Ni2RhTe4 (space group Imma) | r²SCAN | unscreened free-electron (Drude) plasma energy 3.12 eV | lowest principal unscreened plasma frequency 2.98 eV | energy of the lowest plasmon mode 18.15 eV | −ε1/ε2 at 633 nm 0.04 | solar absorptance of an opaque sample 44 % | visible light transmittance of a 10 nm film 28 %
Sc3TeS (space group P21/m, no. 11) | r²SCAN | unscreened free-electron (Drude) plasma energy 2.27 eV | lowest principal unscreened plasma frequency 1.75 eV | energy of the lowest plasmon mode 17.63 eV | −ε1/ε2 at 633 nm 0.11 | solar absorptance of an opaque sample 51 % | visible light transmittance of a 10 nm film 39 %
MgZrAgIn (space group Pmmm, no. 47) | r²SCAN | unscreened free-electron (Drude) plasma energy 4.26 eV | lowest principal unscreened plasma frequency 3.46 eV | energy of the lowest plasmon mode 12.82 eV | solar absorptance of an opaque sample 48 % | visible light transmittance of a 10 nm film 37 % | hyperbolic window width 0.00 eV
WRh3Zn2 (space group P4/mmm, no. 123) | r²SCAN | unscreened free-electron (Drude) plasma energy 6.06 eV | lowest principal unscreened plasma frequency 4.82 eV | energy of the lowest plasmon mode 20.44 eV | −ε1/ε2 at 633 nm 0.08 | solar absorptance of an opaque sample 36 % | visible light transmittance of a 10 nm film 19 %
Cu2Au3Zn4 (space group Immm, no. 71) | r²SCAN | unscreened free-electron (Drude) plasma energy 7.55 eV | lowest principal unscreened plasma frequency 7.25 eV | −ε1/ε2 at 633 nm 2.3 | solar absorptance of an opaque sample 20 % | visible light transmittance of a 10 nm film 39 % | hyperbolic window width 0.00 eV
Nb6FeAl2 (space group P-62m, no. 189) | r²SCAN | unscreened free-electron (Drude) plasma energy 3.66 eV | lowest principal unscreened plasma frequency 2.31 eV | energy of the lowest plasmon mode 19.33 eV | solar absorptance of an opaque sample 40 % | visible light transmittance of a 10 nm film 17 % | hyperbolic window width 0.00 eV
SrPd3Ag2 (space group P6/mmm, no. 191) | r²SCAN | unscreened free-electron (Drude) plasma energy 4.36 eV | lowest principal unscreened plasma frequency 4.11 eV | energy of the lowest plasmon mode 5.29 eV | −ε1/ε2 at 633 nm 0.31 | solar absorptance of an opaque sample 42 % | visible light transmittance of a 10 nm film 28 %
CaLaCuAu (space group F-43m, no. 216) | r²SCAN | unscreened free-electron (Drude) plasma energy 4.55 eV | energy of the lowest plasmon mode 10.43 eV | −ε1/ε2 at 633 nm 0.18 | solar absorptance of an opaque sample 41 % | visible light transmittance of a 10 nm film 42 % | average interband contribution to Im(ε) in the 800–2500 nm range 28
V2W3 (space group P-1, no. 2) | r²SCAN | unscreened free-electron (Drude) plasma energy 5.85 eV | lowest principal unscreened plasma frequency 5.38 eV | energy of the lowest plasmon mode 10.81 eV | −ε1/ε2 at 633 nm 0.04 | solar absorptance of an opaque sample 36 % | visible light transmittance of a 10 nm film 19 %
Ti7MoN8 (space group Fm-3m) | r²SCAN | unscreened free-electron (Drude) plasma energy 5.16 eV | energy of the lowest plasmon mode 2.90 eV | width of the transparency window above the plasmon 0.00 eV | −ε1/ε2 at 633 nm 2.7 | solar absorptance of an opaque sample 23 % | visible light transmittance of a 10 nm film 56 %
Mg8InAl2 (space group Imm2, no. 44) | r²SCAN | unscreened free-electron (Drude) plasma energy 5.79 eV | lowest principal unscreened plasma frequency 5.62 eV | energy of the lowest plasmon mode 11.81 eV | −ε1/ε2 at 633 nm 1.0 | solar absorptance of an opaque sample 21 % | visible light transmittance of a 10 nm film 13 %
Rh4Pt2In2B (space group I4/mmm) | r²SCAN | unscreened free-electron (Drude) plasma energy 4.48 eV | lowest principal unscreened plasma frequency 4.29 eV | −ε1/ε2 at 633 nm 0.19 | solar absorptance of an opaque sample 37 % | visible light transmittance of a 10 nm film 17 % | average interband contribution to Im(ε) in the 800–2500 nm range 38
Y2NiAs (space group Amm2, no. 38) | r²SCAN | unscreened free-electron (Drude) plasma energy 2.94 eV | lowest principal unscreened plasma frequency 2.16 eV | energy of the lowest plasmon mode 14.55 eV | solar absorptance of an opaque sample 53 % | visible light transmittance of a 10 nm film 30 % | hyperbolic window width 0.00 eV
Mo2RuPd (space group I4/mmm) | r²SCAN | unscreened free-electron (Drude) plasma energy 6.96 eV | lowest principal unscreened plasma frequency 6.14 eV | energy of the lowest plasmon mode 9.95 eV | −ε1/ε2 at 633 nm 0.04 | solar absorptance of an opaque sample 32 % | visible light transmittance of a 10 nm film 9 %
LaYAsSe (space group R3m) | r²SCAN+rVV10 | unscreened free-electron (Drude) plasma energy 4.47 eV | energy of the lowest plasmon mode 1.55 eV | width of the transparency window above the plasmon 0.42 eV | solar absorptance of an opaque sample 56 % | visible light transmittance of a 10 nm film 69 % | hyperbolic window width 0.00 eV
ordered Hf0.5ZrTi0.5Cu (space group P4mm, no. 99) | r²SCAN | unscreened free-electron (Drude) plasma energy 3.33 eV | lowest principal unscreened plasma frequency 2.68 eV | energy of the lowest plasmon mode 15.00 eV | solar absorptance of an opaque sample 39 % | visible light transmittance of a 10 nm film 18 % | hyperbolic window width 0.00 eV